First-principles data

Ti replacing Zr neighboring Ca replacing Zr in baddeleyite (ZrO2) was studied in HSE06 hybrid DFT (remark: the host may rearrange around Ca_Zr–Ti_Zr(0)), where its net spin moment (charge 0) equals 0 μB.